AuRhTa6 (space group Pm-3, #200) by r2SCAN meta-GGA => E_form -0.21 eV/atom
C15 ZrCo2 (space group Fd-3m), (100) surface, ending in Zr over 2 Co by r2SCAN meta-GGA => electron work function 3.30 eV
Ga2Pu (space group P6/mmm, #191) by r2SCAN meta-GGA => saturation magnetization 0.97 T, spin polarization ratio at the Fermi level 45 %
BaBiTl (space group P3m1, #156) by r2SCAN with spin–orbit coupling => valence-band spin splitting 380 meV, conduction-band spin splitting 470 meV
CuFeZr2 (space group P4/mmm, #123) by r2SCAN meta-GGA => Zr local moment -0.43 μB, Fe local moment 1.92 μB, Cu local moment -0.08 μB
CdLu4Pt (space group F-43m, #216), neutral Cd self-interstitial (Cd_i), 24-atom supercell, elemental reference states by WC (remark: doubtful: it includes the strain energy of another functional's geometry) => defect formation enthalpy ΔHf 1.03 eV
AgCu(SO4)2 (space group C2/m) by HSE06 hybrid DFT => computed smallest direct band-gap energy Eg,dir 0.29 eV
BeHg3S4 (space group I-42m, #121), free holes by r2SCAN with spin–orbit coupling (remark: The undoped crystal's own electrons and holes change the coefficient by 10 μV/K or more up to 10¹⁸ per cm³ at 900 K, and the second set's often at heavier doping and lower temperature too. Those values hang on the gap, and on giving electrons and holes the same relaxation time. r2SCAN usually makes a gap too narrow. HSE06 gives these bands a gap of 1.38 eV) => Seebeck coefficient α for a doping density of 1e+18/cm³ at 600 K 687 uV/K, Seebeck coefficient α for a doping density of 1e+19/cm³ at 600 K 491 uV/K, Seebeck coefficient α for a doping density of 1e+20/cm³ at 600 K 300 uV/K, Seebeck coefficient α for a doping density of 1e+21/cm³ at 600 K 141 uV/K
ZrRuAl5 (space group P4/mmm) by r2SCAN meta-GGA => K0 121 GPa
HfSn2 (space group P6222), (11-21) surface by r2SCAN meta-GGA => NH3 adsorption energy ΔE_ads in the molecular state from r2SCAN -1.37 eV
Au3Pd2Sr3 (space group P-62m, #189) by r2SCAN meta-GGA => spectral bandwidth of optical hyperbolicity 0.00 eV, C* 6, lightness in CIE L*a*b* colour space 73, a* (CIE 1976 L*a*b*) -1, yellowness (b*) 6, minimum ħω_p over polarizations 3.47 eV
Bi2S2Se (space group Immm, #71), free holes by r2SCAN with spin–orbit coupling (remark: The undoped crystal's own electrons and holes change the coefficient by 10 μV/K or more up to 10¹⁹ per cm³ at 600 K and up to 10²⁰ at 900 K, and the second set's often at heavier doping and lower temperature too. Those values, of which some even have their sign reversed, hang on the gap, and on giving electrons and holes the same relaxation time. r2SCAN usually makes a gap too narrow. HSE06 gives these bands a gap of 0.41 eV) => Seebeck coefficient α for a doping density of 1e+18/cm³ at 600 K 66 uV/K, Seebeck coefficient α for a doping density of 1e+19/cm³ at 600 K 344 uV/K, Seebeck coefficient α for a doping density of 1e+20/cm³ at 600 K 210 uV/K, Seebeck coefficient α for a doping density of 1e+21/cm³ at 600 K 76 uV/K
BiCsNaRb (space group P63mc, #186) by HSE06 hybrid DFT => computed smallest direct band-gap energy Eg,dir 0.47 eV, computed E_gap with SO coupling 0.00 eV
AgCrPd2 (space group P4/mmm, #123) by r2SCAN meta-GGA => average DOS within approximately ±0.4 eV of the Fermi level 0.680 states/eV per atom, spin polarization ratio near the Fermi energy 59.67 %, arithmetic mean of the Voigt and Reuss shear moduli 55.95 GPa, Young's modulus E in the Hill approximation 148.2 GPa, elastic tensor component C11 193.6 GPa, elastic tensor component C12 98.09 GPa
VSbF5 (space group C2/c) by r2SCAN+U shifted to the HSE06 gap => static index of refraction (electronic only) 1.64, optical dielectric constant 2.67, 589 nm refractive index 1.71, long-wavelength refractive-index anisotropy 0.072, birefringence value (Δn) at λ = 589 nm 0.152, absorption threshold for vertical transitions at α = 1 μm⁻¹ 2.24 eV
CaO8P2Ti (space group C2/m, #12) by r2SCAN shifted to the HSE06 gap => static index of refraction (electronic only) 1.81, optical dielectric constant 3.27, 589 nm refractive index 1.85, long-wavelength refractive-index anisotropy 0.072, birefringence value (Δn) at λ = 589 nm 0.080, Abbe number 27